Simulation summary

According to r2SCAN meta-GGA, Pt6Ca2Sb (C2/m, No. 12) has a permittivity at 633 nm (ε1) of -5.8 and a permittivity at 633 nm (ε2) of 19.
At the r2SCAN meta-GGA level, filled skutterudite Ru4BaAs12 shows a permittivity at 633 nm (ε1) of 21 and a permittivity at 633 nm (ε2) of 4.6.
According to r2SCAN meta-GGA, Al2Zn9Sc3 (Immm, No. 71) has a permittivity at 633 nm (ε1) of -3.2 and a permittivity at 633 nm (ε2) of 20.
According to r2SCAN meta-GGA, Al4Au3La2Si (P-4m2, No. 115) has a permittivity at 633 nm (ε1) of 1.5 and a permittivity at 633 nm (ε2) of 19.
According to r2SCAN meta-GGA, AgNiY2 (P21/m, No. 11) has a permittivity at 633 nm (ε1) of -5.7 and a permittivity at 633 nm (ε2) of 17.
According to r2SCAN+rVV10, YBiS (P4/nmm) has a permittivity at 633 nm (ε1) of -0.91 and a permittivity at 633 nm (ε2) of 0.99.
According to r2SCAN meta-GGA, Y5RhGa2 (Pbam) has a permittivity at 633 nm (ε1) of -2.0 and a permittivity at 633 nm (ε2) of 19.
At the r2SCAN meta-GGA level, Rh8La3Sr (R3m, No. 160) shows a permittivity at 633 nm (ε1) of -10 and a permittivity at 633 nm (ε2) of 22.
According to r2SCAN meta-GGA, PtRh3Ge4 (Pm, No. 6) has a permittivity at 633 nm (ε1) of 14 and a permittivity at 633 nm (ε2) of 21.
At the r2SCAN meta-GGA level, Pd3RhCa2Ge4 (P-4m2, No. 115) shows a permittivity at 633 nm (ε1) of -9.9 and a permittivity at 633 nm (ε2) of 16.
According to r2SCAN meta-GGA, Pt7SnP2 (I4/mmm) has a permittivity at 633 nm (ε1) of -2.6 and a permittivity at 633 nm (ε2) of 22.
At the r2SCAN meta-GGA level, Sr5CaAu6 (Immm) shows a permittivity at 633 nm (ε1) of -4.5 and a permittivity at 633 nm (ε2) of 4.6.
At the r2SCAN meta-GGA level, Al4ZnAg3Ba2 (P-4m2, No. 115) shows a permittivity at 633 nm (ε1) of -10 and a permittivity at 633 nm (ε2) of 15.
At the r2SCAN meta-GGA level, Mg2YLa (P4/mmm, No. 123) shows a permittivity at 633 nm (ε1) of -6.4 and a permittivity at 633 nm (ε2) of 19.
At the r2SCAN meta-GGA level, AlAuPd6 (P4/mmm, No. 123) shows a permittivity at 633 nm (ε1) of -9.5 and a permittivity at 633 nm (ε2) of 18.
At the r2SCAN+rVV10 level, SrBa2SiO (P4/mmm, No. 123) shows a permittivity at 633 nm (ε1) of 5.7 and a permittivity at 633 nm (ε2) of 10.
According to r2SCAN meta-GGA, Mg8Pt2Au (Immm) has a permittivity at 633 nm (ε1) of -11 and a permittivity at 633 nm (ε2) of 9.3.
At the r2SCAN meta-GGA level, Al7Pd5Y (Imm2, No. 44) shows a permittivity at 633 nm (ε1) of -6.5 and a permittivity at 633 nm (ε2) of 17.
According to r2SCAN meta-GGA, TiNb4Mo3 (Pmmm) has a permittivity at 633 nm (ε1) of -4.0 and a permittivity at 633 nm (ε2) of 25.
At the r2SCAN meta-GGA level, BiPd4Ca (F-43m, No. 216) shows a permittivity at 633 nm (ε1) of -8.2 and a permittivity at 633 nm (ε2) of 27.
According to r2SCAN+rVV10, AuAgBaSb2 (P4/nmm, No. 129) has a permittivity at 633 nm (ε1) of 7.7 and a permittivity at 633 nm (ε2) of 14.
At the r2SCAN meta-GGA level, Al8NiSc2 (P4/mmm, No. 123) shows a permittivity at 633 nm (ε1) of 7.4 and a permittivity at 633 nm (ε2) of 26.
At the r2SCAN meta-GGA level, AlNi12B5 (Immm, No. 71) shows a permittivity at 633 nm (ε1) of -5.5 and a permittivity at 633 nm (ε2) of 21.
According to r2SCAN meta-GGA, Al5IrPa (P4/mmm, No. 123) has a permittivity at 633 nm (ε1) of -1.5 and a permittivity at 633 nm (ε2) of 24.
According to r2SCAN meta-GGA, InZn2Pd2 (P4/mbm, No. 127) has a permittivity at 633 nm (ε1) of -9.5 and a permittivity at 633 nm (ε2) of 13.
According to r2SCAN meta-GGA, Ag4Mg3 (I4/mmm, No. 139) has a permittivity at 633 nm (ε1) of -16 and a permittivity at 633 nm (ε2) of 5.2.
At the r2SCAN meta-GGA level, Hf5Sc3P8 (R-3m, No. 166) shows a permittivity at 633 nm (ε1) of 3.0 and a permittivity at 633 nm (ε2) of 7.3.
At the r2SCAN+rVV10 level, HfYCa2Sb4 (P2/m, No. 10) shows a permittivity at 633 nm (ε1) of 1.2 and a permittivity at 633 nm (ε2) of 11.
According to r2SCAN meta-GGA, AlNi8B2 (C2/m, No. 12) has a permittivity at 633 nm (ε1) of -7.8 and a permittivity at 633 nm (ε2) of 18.
At the r2SCAN meta-GGA level, Zn5Zr6Mg (Immm, No. 71) shows a permittivity at 633 nm (ε1) of 5.4 and a permittivity at 633 nm (ε2) of 29.
At the r2SCAN meta-GGA level, MgPtZn2 (Pmmn) shows a permittivity at 633 nm (ε1) of -13 and a permittivity at 633 nm (ε2) of 12.
At the r2SCAN meta-GGA level, IrMg4 (I4/m, No. 87) shows a permittivity at 633 nm (ε1) of 0.02 and a permittivity at 633 nm (ε2) of 21.